First-principles data

* monoclinic Cu6Zn3Sn3Se4S8 [Cm], v_Zn, 2a site, fractional coordinates 0.51, 0, 0.51, growth limit where the defect forms most readily: r2SCAN with HSE06 band edges (remark: further charges may be stable) formation energy with Fermi level at valence band top (charge -1) 1.84 eV, formation energy with Fermi level at valence band top (charge -2) 2.10 eV
* orthorhombic Y2IrSi [Amm2]: PET-OMat-S (machine-learned potential) bulk modulus 93 GPa
* tetragonal MgGa2Te4 [I422]: r2SCAN+rVV10 (remark: has imaginary modes; may be too low, without LO-TO splitting) highest phonon frequency 245 cm-1
* tetragonal Fe3NiAl4 (104) surface [P4/mmm], terminated by Fe3NiAl4 over Fe3NiAl4: r²SCAN tensile surface stress averaged over directions 2.8 N/m
* rhombohedral Sr3N2 (strontium nitride) [R-3c]: r2SCAN + SOC valence spin splitting 0.00 meV, valence spin splitting coefficient α 0.00 eV Å, conduction spin splitting 0.00 meV, conduction spin splitting coefficient α 0.00 eV Å
* Sc2GaAl5N8 [Cm], neutral Al vacancy (site 2 of 4), 64-atom cell: HSE mean outward shift of the defect site's first shell of neighbours 0.164 Å, largest shift of a host atom 0.263 Å
* orthorhombic TiNi5 [Cmmm], under uniaxial strain of -1% in the [001] direction: r2SCAN+rVV10 volume 10.9 Å³/atom
* hexagonal KCd(CO3)F [P-6c2]: r²SCAN rms displacement at 298 K (K, c) 0.119 Å, rms displacement at 298 K (K, perpendicular to c) 0.150 Å, rms displacement at 298 K (Cd, c) 0.089 Å, rms displacement at 298 K (Cd, perpendicular to c) 0.118 Å, rms displacement at 298 K (C, c) 0.125 Å, rms displacement at 298 K (C, perpendicular to c) 0.098 Å
* monoclinic AgBSe2 [P21]: r2SCAN+rVV10 electron mass (at 14° from [101]) 0.41 m_e, electron mass (along b) 0.69 m_e, electron mass (at 20° from a) 6.6 m_e
* orthorhombic Li3AsO4 (trilithium arsenate) [Pmn21], holes: r2SCAN + SOC Seebeck coefficient at 300 K (doping 1e+18 per cm³) 696 μV/K, Seebeck coefficient at 300 K (doping 1e+19 per cm³) 499 μV/K, Seebeck coefficient at 300 K (doping 1e+20 per cm³) 308 μV/K, Seebeck coefficient at 300 K (doping 1e+21 per cm³) 153 μV/K
* La4Si2O7Se3 [I41/amd], Mg on La's site, site 16h at 0 0.01 0.33: r2SCAN with HSE06 band edges emission width at 300 K (electron capture at charge 0) 0.45 eV
* tetragonal Nb5S4 [I4/m]: r²SCAN density 6.33 g/cm³, energy above competing phases 12 meV/atom, cohesive energy 5.91 eV/atom, states at Fermi level 0.53 per eV per atom
* monoclinic TaVSi6C8 [Pm]: optB88-vdW density of states within about 0.4 eV of the Fermi level 0.240 states/eV per atom, spin polarisation near the Fermi level 2.45 %, largest spin moment on one atom 0.548 μB
* 2H-tungsten diselenide, Rh_W: r2SCAN+rVV10 with HSE06 band edges zero phonon line (hole capture at charge -1) 0.77 eV, relaxation energy (hole capture at charge -1) 0.13 eV, mean phonon energy (hole capture at charge -1) 16 meV, classical barrier to nonradiative capture (hole capture at charge -1) 0.78 eV, emission peak if radiative (hole capture at charge -1) 0.64 eV, emission width at 300 K (hole capture at charge -1) 0.20 eV
* monoclinic TlCrBr4 [C2/c]: r2SCAN+U+rVV10 nearest neighbours (Cr–Br) 2.47 Å, nearest neighbours (Tl–Br) 3.21 Å
* Fm-3m Al(111)/Fm-3m Li2Se(111) interface: r2SCAN+rVV10 (remark: this method failed a lab check: work of separation) work of separation 0.418 J/m²
* monoclinic K3ErBi2S6 [C2/m]: r2SCAN+rVV10 electron mass (along a) 0.41 m_e, electron mass (along b) 0.42 m_e, electron mass (normal to the ab plane) 17 m_e
* MgCdS2 [P-4m2], (112) surface, ending in MgCdS2 over MgCdS2, from the bulk band edges: r²SCAN surface ionization energy 6.54 eV
* tetragonal Y3Sc2Mg [P4/mmm]: r²SCAN resistivity times mean free path along worst axis 49.5 ×10⁻¹⁶ Ω m², spin polarisation of current -14 %
* monoclinic Ba2GeSe4 [P21/m]: r2SCAN + SOC undoped Seebeck coefficient (best conducting, 900 K) 336 μV/K, undoped Seebeck coefficient (second, 900 K) -828 μV/K, undoped Seebeck coefficient (third, 900 K) 1 μV/K
* tetragonal CrTiMoO6 [P42nm]: r2SCAN+U magnetisation 0.49 T
* K2Zn3RuF12 [R-3m]: r²SCAN magnetisation 0.083 T
* tetragonal Al4CON2 [I-42m]: r²SCAN energy above hull 72 meV/atom, cohesive energy 5.80 eV/atom, density 3.15 g/cm³
* monoclinic Na2ThPuN4 [P2/m]: r²SCAN electron effective mass 1.50 m_e
* cubic Ra2ZrSnO6 [Fm-3m], +1% biaxial strain parallel to (001): r²SCAN density 8.325 g/cm³, mean distance to the nearest neighbour 2.278 Å, shortest distance from Ra to its first shell of neighbours 2.982 Å, longest distance from Ra to its first shell of neighbours 3.007 Å, strain normal to the (001) plane -0.668 %
* trigonal CsRb2I3 [P-3m1]: TM formation energy -1.72 eV/atom
* Na2LiAg3C6 [R32]: DSH calculated smallest direct gap 4.880 eV, median energy of the optical transitions 8.570 eV
* monoclinic V2O4F [Cc]: r2SCAN+U largest spin moment within a sphere 0.70 μB, best other order less best altermagnet -1.0 meV per magnetic atom
* rhombohedral K3RbHgP2 [R3m]: PET-MAD-S 1.6 (machine-learned potential) bulk modulus 18 GPa
* LiTaF6 [Fm-3m]: MS-B86bl calculated smallest direct gap 6.449 eV
* chalcopyrite MgSnAs2 [I-42d], Sb_Sn: r2SCAN+rVV10 with HSE06 band edges transition level above valence band (+1/0) 1.11 eV, transition level below conduction band (+1/0) 0.18 eV
* rhombohedral ordered Mg0.5Hg0.5F [R-3m]: r²SCAN density of states within about 0.4 eV of the Fermi level 0.058 states/eV per atom